{"compound": "Sc2HfFe", "space_group": "Pnma", "method": "DFT (r2SCAN)", "distance to the convex hull [meV per atom]": 162, "atomisation energy per atom [eV per atom]": 4.71, "density of states at the Fermi level [per eV per atom]": 0.74, "bare electronic specific heat coefficient γ [mJ/(mol K²)]": 6.96, "calculated density [g/cm3]": 6.66, "SOC-corrected formation energy [eV per atom]": 0.062}
{"compound": "Nb5S2", "space_group": "C2/c", "method": "DFT (r2SCAN)", "distance to the convex hull [meV per atom]": 111, "atomisation energy per atom [eV per atom]": 6.02, "density of states at the Fermi level [per eV per atom]": 0.68, "bare electronic specific heat coefficient γ [mJ/(mol K²)]": 11.13, "calculated density [g/cm3]": 7.64}
{"compound": "Zr8C3N2", "space_group": "C2/m, #12", "method": "DFT (r2SCAN)", "distance to the convex hull [meV per atom]": 27, "atomisation energy per atom [eV per atom]": 7.14, "density of states at the Fermi level [per eV per atom]": 0.36, "bare electronic specific heat coefficient γ [mJ/(mol K²)]": 11.0, "calculated density [g/cm3]": 6.47}
{"compound": "Zn4GaAl5", "space_group": "C2/m", "method": "DFT (r2SCAN)", "distance to the convex hull [meV per atom]": 129, "atomisation energy per atom [eV per atom]": 2.54, "density of states at the Fermi level [per eV per atom]": 0.37, "bare electronic specific heat coefficient γ [mJ/(mol K²)]": 8.8, "calculated density [g/cm3]": 4.85}
{"compound": "MgMnB4", "space_group": "P6/mmm", "method": "DFT (r2SCAN)", "distance to the convex hull [meV per atom]": 46, "atomisation energy per atom [eV per atom]": 5.20, "density of states at the Fermi level [per eV per atom]": 0.27, "bare electronic specific heat coefficient γ [mJ/(mol K²)]": 3.84, "calculated density [g/cm3]": 3.86}
{"compound": "LaPd4Cu", "space_group": "P-6m2, #187", "method": "DFT (r2SCAN)", "distance to the convex hull [meV per atom]": 41, "atomisation energy per atom [eV per atom]": 4.60, "density of states at the Fermi level [per eV per atom]": 0.45, "bare electronic specific heat coefficient γ [mJ/(mol K²)]": 6.36, "calculated density [g/cm3]": 9.70}
{"compound": "Cu4GaAl", "space_group": "C2/m, #12", "method": "DFT (r2SCAN)", "distance to the convex hull [meV per atom]": 36, "atomisation energy per atom [eV per atom]": 3.81, "density of states at the Fermi level [per eV per atom]": 0.22, "bare electronic specific heat coefficient γ [mJ/(mol K²)]": 3.06, "calculated density [g/cm3]": 7.84}
{"compound": "Ti2MoNi", "space_group": "P4/mmm, #123", "method": "DFT (r2SCAN)", "distance to the convex hull [meV per atom]": 21, "atomisation energy per atom [eV per atom]": 5.17, "density of states at the Fermi level [per eV per atom]": 0.87, "bare electronic specific heat coefficient γ [mJ/(mol K²)]": 8.20, "calculated density [g/cm3]": 7.13}